Simulation summary

With r²SCAN, we obtain for La3Ru3Zn8 [Immm] a stiffness coefficient c11 of 141 GPa, a stiffness coefficient c12 of 39.2 GPa, a stiffness coefficient c13 of 64.8 GPa, a stiffness coefficient c22 of 94.6 GPa, a stiffness coefficient c23 of 57.6 GPa and a stiffness coefficient c33 of 109 GPa. Calculations on Li3Sr2NbN4 [Pnnm, no. 58] with r²SCAN yield a stiffness coefficient c44 of 43.6 GPa, a stiffness coefficient c55 of 64.3 GPa and a stiffness coefficient c66 of 54.5 GPa.